| compound | symmetry | method | result |
|---|---|---|---|
| TlIn2P3 | P3m1 | DFT-PBEsol | unit cell volume (Z = 1) 155.8 Å³ |
| K2MnBr4 | P2_1/m | r2SCAN+U+rVV10 | unit cell volume (14 atoms) 464.0 Å³ |
| HfZr3Ag2 | P4mm | DFT-PBEsol | unit cell volume 122.5 Å³; number of formula units Z 1 |
| wurtzite-derived Zn3MoN4 | - | HISS | unit cell volume (Z = 2) 191.9 Å³ |